KAgLa2Se4 (R-3m)
functional: r2SCAN
volume of the conventional unit cell (hexagonal axes, 24 atoms): 701.8 Å³

HfTi2Ru3Al6 (Imm2)
functional: PBEsol
volume of the conventional unit cell: 350.7 Å³
number of atoms in the cell: 24

ZrNbN2 (P4/mmm)
functional: PET-OMat-S (machine-learned potential)
volume of the conventional unit cell: 46.28 Å³
number of formula units Z: 1

orthorhombic perovskite LaMnO3
functional: r2SCAN
volume of the conventional unit cell (Z = 4): 240.4 Å³
volume per atom: 12.02 Å³